DFT results

Crystal; Symmetry; Method; Remark; Result
AgNbO3; Pbcm; AM05; -; cell volume (40 atoms) 483.2 Å³
c-elemental silicon; -; SevenNet-0 (machine-learned potential); -; "cell volume 163.1 Å³; number of atoms in the cell 8"
AuAg14Te; Amm2, #38; r2SCAN; -; "cell volume 575.4 Å³; number of atoms in the cell 32"
cubic zinc telluride; -; PBE; -; "cell volume 234.6 Å³; number of formula units Z 4"
Pt2NiMg3; Cmmm, #65; r2SCAN; -; "cell volume 179.3 Å³; number of formula units Z 2; volume per atom 14.94 Å³"
Li2MgC2O6; R3, #146; r2SCAN+rVV10; -; "cell volume (hexagonal axes) 301.3 Å³; number of formula units Z 3"
GeMoCSn; P3m1, #156; SevenNet-l3i5 (machine-learned potential); -; "cell volume (4 atoms) 74.87 Å³; volume per atom 18.72 Å³"
Zn3Co4Ge3; I4/mmm, #139; r2SCAN; -; "cell volume (20 atoms) 256.8 Å³; volume per atom 12.84 Å³"
KCs3F4; Cmmm, #65; r2SCAN; -; "cell volume 401.8 Å³; number of formula units Z 2; volume per atom 25.11 Å³"
BiSn16Mg16As16P15; C2, #5; HSEsol; -; "cell volume 3329 Å³; number of atoms in the cell 128"
GaSc5N6; P2/m, #10; PBE; -; cell volume (12 atoms) 135.4 Å³
LaNbO4 (lanthanum orthoniobate); P2/c, #13; PET-OMAD-S (machine-learned potential); -; "cell volume 168.3 Å³; number of formula units Z 2"
SnOsMn2; F-43m, #216; PBEsol; doubtful; "cell volume (Z = 4) 225.3 Å³; volume per atom 14.08 Å³"
PtIrCu2Al6; Cm; PBEsol; -; "cell volume (Z = 2) 302.7 Å³; volume per atom 15.13 Å³"
Hg3Cd3Se5Te; P3m1, #156; Stillinger-Weber (force field); -; cell volume (Z = 1) 345.5 Å³
θ-TaN; P-6m2; r2SCAN; -; "cell volume 21.54 Å³; number of atoms in the cell 2"
SnIrTe; P21/c, #14; HSE06; -; cell volume (Z = 4) 267.2 Å³
Nd5Pd2Bi; I4/mcm; r2SCAN; -; cell volume (32 atoms) 917.1 Å³
TaAl3 (tantalum trialuminide); P4/mmm, #123; LDA; -; cell volume (4 atoms) 63.83 Å³
Ag2Au6InSb; C2; PBEsol; -; "cell volume 360.6 Å³; number of atoms in the cell 20"
Au2AgSn3In2; P-4m2; SevenNet-l3i5 (machine-learned potential); -; cell volume (8 atoms) 187.8 Å³
ZrSe2; R-3m; r2SCAN+D3(BJ); -; cell volume (hexagonal axes, Z = 3) 236.0 Å³
SiSn; P-6m2, #187; MACE-MPA-0 (machine-learned potential); -; "cell volume 110.5 Å³; number of formula units Z 2"
Al5N2As3; R3m, #160; LDA; -; "cell volume (hexagonal axes, 30 atoms) 513.4 Å³; volume per atom 17.11 Å³"